{"formula": "Sr2SnGeO6", "sg": "I4/m", "xc": "DFT-r2SCAN", "unit cell volume [Å³]": 242.0, "number of formula units Z": 2}
{"formula": "tetragonal Li2CN2", "sg": "I4/mmm, tetragonal", "xc": "r2SCAN+rVV10", "volume of the unit cell (10 atoms) [Å³]": 115.0, "volume per atom [Å³]": 11.50}
{"formula": "Nd8CoGa3", "sg": "P63mc", "xc": "DFT-r2SCAN", "unit cell volume (Z = 2) [Å³]": 665.0, "volume per atom [Å³]": 27.71}
{"formula": "triclinic Cs2Cd3Nb2S9", "sg": "P1, triclinic", "xc": "DFT-r2SCAN", "conventional cell volume [Å³]": 471.8, "number of formula units Z": 1}
{"formula": "tetragonal Ti2Pt3Al8", "sg": "P4/mmm, tetragonal", "xc": "DFT-r2SCAN", "unit cell volume (13 atoms) [Å³]": 219.1}
{"formula": "cubic InFeO3", "sg": "Pm-3m, cubic", "xc": "PBE+U", "remark": "doubtful", "unit-cell volume (Z = 1) [Å³]": 58.37}
{"formula": "monoclinic Hf2Si2SO7", "sg": "Cm, monoclinic", "xc": "DFT-PBE", "volume of the conventional unit cell [Å³]": 301.8, "number of atoms in the cell": 24, "volume per atom [Å³]": 12.58}
{"formula": "monoclinic Sn3CdO4", "sg": "C2/m, monoclinic", "xc": "DFT (LDA)", "volume of the conventional unit cell (32 atoms) [Å³]": 498.9}